Computed values

Mo3B [Cmcm]; r2SCAN; energy below which phonons contribute half of the electrical resistivity at 77 K: 17 meV
La2Ir2Cu [Immm]; PBEsol + SOC; energy below which phonons contribute half of the electrical resistivity at 77 K: 7.8 meV